rock salt MgO / r²SCAN / average linear thermal expansion coefficient at 300 K 10.7 ppm/K / average linear thermal expansion coefficient between 300 and 1000 K 13.0 ppm/K / direction-averaged linear thermal expansivity at 300 K from a full quasi-harmonic calculation 11.2 ppm/K / Gruneisen constant at 300 K 1.58 / rate of pressure rise with temperature at constant volume at 300 K 5.2 MPa/K / volumetric expansion from zero-point vibrations relative to the static lattice 1.17 % of volume [measured: linear thermal expansion coefficient = 13.5 10⁻⁶/K (average), Grüneisen parameter = 1.55]
Pd3In7 in Im-3m / r²SCAN / average linear thermal expansion coefficient at 300 K 14.4 ppm/K / average linear thermal expansion coefficient between 300 and 1000 K 14.7 ppm/K / direction-averaged linear thermal expansivity at 300 K from a full quasi-harmonic calculation 15.9 ppm/K / Gruneisen constant at 300 K 1.92 / rate of pressure rise with temperature at constant volume at 300 K 3.6 MPa/K / volumetric expansion from zero-point vibrations relative to the static lattice 0.37 % of volume
stannite Cu2HgGeS4 in I-42m / r²SCAN / average linear thermal expansion coefficient at 300 K 10.4 ppm/K / average linear thermal expansion coefficient between 300 and 1000 K 11.3 ppm/K / direction-averaged linear thermal expansivity at 300 K from a full quasi-harmonic calculation 11.0 ppm/K / Gruneisen constant at 300 K 1.23 / rate of pressure rise with temperature at constant volume at 300 K 2.3 MPa/K / volumetric expansion from zero-point vibrations relative to the static lattice 0.59 % of volume